DFT results

| Formula | Symmetry | Theory | Conventional cell volume [Å³] | Number of formula units Z |
|---|---|---|---|---|
| titanium(II) fluoride (TiF2) | Fm-3m, #225 | PBE | 139.9 | 4 |